Computed values

Compound, Space group, Method, Modulus of the cobalt nuclear quadrupole coupling e²Qq/h [MHz], Highest nuclear quadrupole resonance frequency of cobalt [MHz], V_zz(B) [×10²¹ V/m²], (V_xx − V_yy)/V_zz at the B site, Modulus of the boron nuclear quadrupole coupling e²Qq/h [MHz], Highest nuclear quadrupole resonance frequency of boron [MHz]
GdCo2B2C, I4/mmm, r2SCAN, 51.2, 11.0, -1.07, 0.00, 1.05, 0.525